DFT results

| Compound | Symmetry | Functional | Result |
|---|---|---|---|
| TiV<sub>3</sub> | P4/nmm, no. 129 | DFT (r2SCAN) | calculated density 5.66 g/cc; cohesive energy 4.66 eV atom⁻¹; total DOS at the Fermi energy 1.22 per eV per atom |
| CoPd2Te2 | Ibam | DFT (PBEsol) | calculated density 9.91 g/cc; energy above the convex hull of competing phases -11 meV/atom; total DOS at the Fermi energy 0.42 per eV per atom |